Computed values

- As₂MnSr₂ (space group Ibam), evaluated at temperature T = 600 K: r2SCAN+rVV10 phonon thermal conductivity along the a axis 1.3 W/(m·K), κL,b 1.2 W/(m·K), κph ∥ c 1.9 W/(m·K)
- SrCAs2 (space group R-3m): DFT (LDA) formation enthalpy 0.31 eV per atom
- Ba₇Br₁₂I₂ (space group P-6): r2SCAN+rVV10 shear modulus μ 11.3 GPa, E-modulus 30.0 GPa, Poisson ratio 0.33, mass density 4.88 g/cm^3, inverse volume compressibility 29.4 GPa, universal anisotropy index A^U 0.08
- melt-quenched amorphous Sb₅₅Sn₇Se₃₈: r2SCAN+rVV10 (remark: a learned potential made the glass; its conductivities tend to be high) 300 K min. thermal conductivity (Cahill-Pohl) 0.29 W/(m·K), Cahill-Pohl minimum thermal conductivity at high temperature 0.29 W/(m·K), longitudinal sound velocity 2.48 km s⁻¹, shear sound velocity 1.34 km s⁻¹
- Ba₃N₄O₉Si₆ (space group P3): DFT (r2SCAN) 2p orbital population per N atom (occupied states) 4.6, mean energy of the filled nitrogen 2p states measured from the valence band edge -3.43 eV
- Fd-3m ZnAl2O4(111) on Pnna BiNbO4(010): r2SCAN+rVV10 with HSE06 band edges CBM of ZnAl₂O₄ relative to BiNbO₄ 1.74 eV
- C₂H₈NBr (space group P2₁/m): r2SCAN+SOC magnitude of the valence-band spin splitting 0.00 meV, linear-in-k valence-band spin-splitting parameter 0.00 eV Å, conduction band spin-splitting energy 0.00 meV, CB spin-splitting coefficient α 0.00 eV Å
- BeRbSb (space group P6₃/mmc): PBEsol+D3 hole conductivity effective mass (directional harmonic mean) 0.276 m₀, Voigt–Reuss–Hill shear modulus 23.57 GPa, VRH-averaged elastic modulus E 56.91 GPa, elastic modulus C11 91.19 GPa, elastic modulus C12 23.85 GPa
- LaSF (space group P63/mmc): r2SCAN shifted to the HSE06 gap lowest photon energy with direct absorption coefficient α_dir ≥ 1 μm⁻¹ 4.21 eV, theoretical absorption onset relative to the band gap 0.29 eV, lowest photon energy with direct absorption coefficient α_dir ≥ 10 μm⁻¹ 4.28 eV, direct contribution to the absorption coefficient at 589 nm 0.00 per μm, photovoltaic efficiency limit of a 0.5 μm film from direct optical transitions 0.0 %
- AlLa₆Te₂ (space group P-62m): r2SCAN+rVV10 electric field gradient Vzz at Al -1.91 ×10²¹ V/m², η of the EFG at Al 0.21, abs(CQ) for Al 6.77 MHz, max. NQR freq. (Al) 2.01 MHz, electric field gradient Vzz at Te 0.35 ×10²¹ V/m², η of the EFG at Te 0.50
- AgMg₄ (space group I4/m): DFT (r2SCAN) width of the hyperbolic frequency range 0.00 eV, absorptive part ε2 of the interband dielectric function averaged from 800 to 2500 nm 52
- AlPd₈Si₂ (space group C2/m): DFT (r2SCAN) D(EF) 0.39 per eV per atom
- AlInSb₂ (space group P-4m2), conduction electrons: r2SCAN+SOC (remark: The undoped crystal's own electrons and holes change the coefficient by 10 μV/K or more up to 10¹⁸ per cm³ at 900 K, and the second set's often at heavier doping and lower temperature too. Those values hang on the gap, and on giving electrons and holes the same relaxation time. r2SCAN usually makes a gap too narrow. HSE06 gives these bands a gap of 1.02 eV) (PF/τ)_max (300 K, abs(S) ≥ 100 μV/K) 6.5 ×10¹⁰ W/(m K² s), (PF/τ)_max (600 K, abs(S) ≥ 100 μV/K) 34 ×10¹⁰ W/(m K² s)
- C7H7BrO4 (space group P-1): HSE06+BSE lowest direct exciton binding energy 1.446 eV, optical gap (lowest bright exciton) 2.402 eV
- Pd₁₅PtZn₄ (space group P4/mmm): DFT (r2SCAN) mean Bader atomic volume of palladium 15.4 Å^3, mean Bader atomic volume of platinum 16.9 Å^3, mean Bader atomic volume of zinc 11.1 Å^3
- Rh₄Ta₂Zn₃ (space group C2/m): DFT (r2SCAN) shear modulus μ 65.2 GPa, E-modulus 177 GPa, Poisson ratio 0.36, mass density 12.4 g/cm^3, inverse volume compressibility 205 GPa, universal anisotropy index A^U 2.3